Crystal  Space group  Case  Method  Remark  Result
Al4 As1 P3  P-4m2, tetragonal  -0.8% uniaxial strain parallel to [100]  r²SCAN  -  energy relative to the unstrained cell 0.571 meV/atom; uniaxial stress, positive in tension -1.082 GPa
C16H4Cl4N4  P-1  +1% biaxial strain in the (010) plane, other dimensions held  r2SCAN+D3(BJ)-ATM  -  energy relative to the unstrained cell 0.187 meV/atom; mean in-plane stress, positive in tension 0.227 GPa
monoclinic Ga2O3  -  -4.5% (001) biaxial strain  GFN1-xTB (tight binding)  -  energy relative to the unstrained cell 37.46 meV/atom; mean in-plane stress, positive in tension -12.37 GPa
SiGe  P-3m1  +1.5% biaxial strain in the (0001) plane  GGA-PBEsol  -  energy relative to the unstrained cell 5.590 meV/atom; mean in-plane stress, positive in tension 2.777 GPa
InSb3S2Te4  Pm  -1% biaxial strain in the (001) plane  r2SCAN+D3(BJ)  -  energy relative to the unstrained cell 1.435 meV/atom; mean in-plane stress, positive in tension -0.764 GPa
BaSrY2O5  P-1  +1.5% biaxial strain in the (001) plane, other dimensions held  r²SCAN  -  energy relative to the unstrained cell 5.153 meV/atom; mean in-plane stress, positive in tension 3.438 GPa
Ge2 Pb1 Si5  Pmm2, orthorhombic  +2.4% uniaxial strain parallel to [001]  GGA-PBEsol  -  energy relative to the unstrained cell 3.699 meV/atom; uniaxial stress, positive in tension 2.290 GPa
Ca2LaTaO6  R-3  +1.6% biaxial strain in the (0001) plane, other dimensions held  MACE-MPA-0 (machine-learned potential)  -  energy relative to the unstrained cell 7.481 meV/atom; mean in-plane stress, positive in tension 4.826 GPa
15R-ZnS  -  shear strain of +1.5% between the [1-100] and [11-20] directions  Stillinger-Weber (force field)  -  energy relative to the unstrained cell 0.314 meV/atom; shear stress 0.341 GPa
As2 Ga3 N1  I-4m2, tetragonal  +1.6% (001) biaxial strain  LDA  -  energy relative to the unstrained cell 4.183 meV/atom; mean in-plane stress, positive in tension 2.325 GPa
Hf2 Nb1 O8 Ti1  Cm, monoclinic  -2.4% uniaxial strain parallel to [001]  r²SCAN  -  energy relative to the unstrained cell 6.106 meV/atom; uniaxial stress, positive in tension -5.903 GPa
TiFe4Ir  F-43m  +1.2% uniaxial strain along [001]  GGA-PBEsol  -  energy relative to the unstrained cell 1.118 meV/atom; uniaxial stress, positive in tension 2.656 GPa
Ga3 In1 P3 Sb1  Pm, monoclinic  shear strain of +4.5% between the [010] and [100] directions  MACE-MPA-0 (machine-learned potential)  -  energy relative to the unstrained cell 4.998 meV/atom; shear stress 1.446 GPa
Fe3 Ge1  Pm-3m, cubic  +0.8% (001) biaxial strain  SevenNet-l3i5 (machine-learned potential)  -  energy relative to the unstrained cell 0.530 meV/atom; mean in-plane stress, positive in tension 0.830 GPa
Bi1 Lu2 O6 Sb1  R3, rhombohedral  +1% biaxial strain in (0001), no Poisson relaxation  r²SCAN  doubtful  energy relative to the unstrained cell 1.787 meV/atom; mean in-plane stress, positive in tension 2.037 GPa
Ag5SbS4  C2/m  -1% uniaxial strain along [100]  GGA-PBEsol  -  energy relative to the unstrained cell 0.440 meV/atom; uniaxial stress, positive in tension -0.713 GPa
Ni7 Pt1 Sn8  P-3m1, trigonal  under uniaxial strain of -2.25% in the [1-100] direction, other dimensions fixed  CHGNet 0.3.0 (machine-learned potential)  -  energy relative to the unstrained cell 3.051 meV/atom; uniaxial stress, positive in tension -2.464 GPa
ε-Ag3Sn  -  -1% (100) biaxial strain  PET-OMat-S (machine-learned potential)  -  energy relative to the unstrained cell 0.866 meV/atom; mean in-plane stress, positive in tension -0.628 GPa
Ta3Sn  Pm-3n  -1% uniaxial strain along [111]  PET-OMAD-S (machine-learned potential)  -  energy relative to the unstrained cell 0.567 meV/atom; uniaxial stress, positive in tension -1.077 GPa
ramsdellite-type TiO2  -  +2.4% biaxial strain in (100), no Poisson relaxation  PET-OMAD-S (machine-learned potential)  -  energy relative to the unstrained cell 10.48 meV/atom; mean in-plane stress, positive in tension 5.944 GPa
Sr4AuZn3  Pmm2  -2% biaxial strain in the (001) plane  vdW-DF-C09  doubtful  energy relative to the unstrained cell 4.143 meV/atom
Ag6 O6 Se1  R-3, rhombohedral  -2% (11-20) biaxial strain  r²SCAN  -  energy relative to the unstrained cell 2.927 meV/atom; mean in-plane stress, positive in tension -1.617 GPa
chalcopyrite-type ZnGeP2  -  +0.5% (110) biaxial strain  GGA-PBEsol  -  energy relative to the unstrained cell 0.551 meV/atom; mean in-plane stress, positive in tension 0.892 GPa
Nb1 O11 Pb1 Ta1 V2  R3m, rhombohedral  -1% (0001) biaxial strain  r²SCAN  -  energy relative to the unstrained cell 2.146 meV/atom; mean in-plane stress, positive in tension -2.065 GPa